Computed values

HSE06 fit to orders, Monte Carlo gives Fe8O9(OH)6 (space group C2) (transition: Néel) a Néel temperature from HSE06 energy mapping of 533 K.